Computed values

triclinic C14H16N2O8Zn (space group #2), free holes by r²SCAN+SOC => 600 K Seebeck coefficient when doped to 1e+18 carriers per cubic centimeter 720 μV K⁻¹, 600 K Seebeck coefficient when doped to 1e+19 carriers per cubic centimeter 521 μV K⁻¹, 600 K Seebeck coefficient when doped to 1e+20 carriers per cubic centimeter 323 μV K⁻¹, 600 K Seebeck coefficient when doped to 1e+21 carriers per cubic centimeter 125 μV K⁻¹